Within r2SCAN + SOC, electrons in BaAuGa (P213) (remark: The undoped crystal's own electrons and holes change the coefficient by 10 μV/K or more up to 10²¹ per cm³ at 300 K, up to 10²¹ at 600 K and up to 10²¹ at 900 K, and the second set's often at heavier doping and lower temperature too. Those values, of which some even have their sign reversed, hang on the overlap, and on giving electrons and holes the same relaxation time. r2SCAN can close a real gap. HSE06 gives these bands no gap) is found to have a Seebeck coefficient at 600 K and a carrier concentration of 1e+18 cm⁻³ of 24 μV/K, a Seebeck coefficient at 600 K and a carrier concentration of 1e+19 cm⁻³ of 24 μV/K, a Seebeck coefficient at 600 K and a carrier concentration of 1e+20 cm⁻³ of 23 μV/K and a Seebeck coefficient at 600 K and a carrier concentration of 1e+21 cm⁻³ of 4 μV/K. ordered Hf0.5Zr0.5Se1.75Te0.25 (Pm) was studied in BEEF-vdW, where its E_f equals -1.3 eV per atom. Within rSCAN, ZnNiV4 (P4/mmm) (remark: doubtful: it includes the strain energy of another functional's geometry) is found to have an E_f of -0.1 eV per atom. Within HSE, Ta2PtAl3 (P63/mmc) is found to have a bulk modulus B_0 of 193 GPa. Within r2SCAN+U, CoCuRb2Cl6 (C2/m) is found to have an electric field gradient V_zz at Rb of 0.53 ×10²¹ V/m², an EFG asymmetry (Rb) of 0.03, an absolute value of the nuclear quadrupole coupling constant of rubidium of 1.70 MHz, a highest zero-field quadrupole resonance frequency of the Rb nuclei of 0.851 MHz, an electric field gradient V_zz at Cu of -11.8 ×10²¹ V/m² and an EFG asymmetry (Cu) of 0.00. Within r²SCAN, Zn2MgTe3 (P-4m2) is found to have a lowest zone-center optical phonon frequency (negative if imaginary) of 34.63 cm⁻¹, a lattice thermal conductivity (κ_xx + κ_yy + κ_zz)/3 at 300 K of 10.86 W/m·K, a lattice thermal conductivity κ_⊥ (normal to c) at 300 K of 12.04 W/m·K and a mean κ_lat of the monoisotopic crystal at T = 300 K of 11.23 W/m·K. Within r²SCAN, NiSbTe (Pmn2_1) is found to have a worst-axis ρ_0λ of 15.7 ×10⁻¹⁶ Ω m². PtIrSrGe2 (P4/nmm) was studied in r²SCAN, where its 4p orbital population per Ge atom (occupied states) equals 2.9 and its centre of gravity of the occupied Ge 4p states with respect to the Fermi energy equals -3.83 eV. Y2SbTe (R3m) was studied in r2SCAN+rVV10, where its interband part of Im ε(ω) at a photon energy of 0.5 eV equals 0.01, its interband part of Im ε(ω) at a photon energy of 0.75 eV equals 1.9, its interband part of Im ε(ω) at a photon energy of 1 eV equals 8.2, its interband part of Im ε(ω) at a photon energy of 1.25 eV equals 14, its interband part of Im ε(ω) at a photon energy of 1.5 eV equals 11 and its interband part of Im ε(ω) at a photon energy of 2 eV equals 5.4. Within r²SCAN, Ga2Sc3Ge3 (I4cm) is found to have a 3d orbital population per Sc atom (occupied states) of 2.0, a centre of gravity of the occupied Sc 3d states with respect to the Fermi energy of -2.12 eV, a 4s orbital population per Ga atom (occupied states) of 1.2, a centre of gravity of the occupied Ga 4s states with respect to the Fermi energy of -6.60 eV, a 4p orbital population per Ga atom (occupied states) of 2.2 and a centre of gravity of the occupied Ga 4p states with respect to the Fermi energy of -3.91 eV. As measured, Bi2S3 (Pnma) has a smallest direct gap of 1.7 eV (electrodeposited film). Within HSE, Bi2S3 (R-3m) is found to have a computed E_g (direct) of 1.28 eV. Within r²SCAN, Rb4PaF10 (C2/m) is found to have a hull distance of 21 meV per atom, a cohesive energy of the solid of 4.51 eV per atom, a ρ of 4.23 g/cm³ and a formation energy E_f calculated with spin–orbit coupling (SOC) of -3.309 eV per atom. NiTi2 (Fd-3m) was studied in r²SCAN, where its magnetic ordering temperature in the mean-field approximation equals 10 K, its asymptotic Curie temperature equals 10 K and its magnon bandwidth W equals 39 meV. HgO (P3221) was studied in r2SCAN+rVV10, where its 5d orbital population per Hg atom (occupied states) equals 9.7, its normalized first moment of the occupied Hg 5d projected density of states about the VBM equals -5.52 eV, its 2p orbital population per O atom (occupied states) equals 5.1 and its normalized first moment of the occupied O 2p projected density of states about the VBM equals -2.53 eV. C12H26Cl2N6O12Pd (P-1) was studied in r2SCAN+rVV10, where its conduction-band effective mass equals 27.00 m_e. Within r2SCAN+rVV10, HfS2 on Mo0.75W0.25S2 is found to have a binding energy E_b of 15.9 meV/Å^2, an interlayer distance of 3.33 Å and an interface dipole potential step of 0.0253 eV.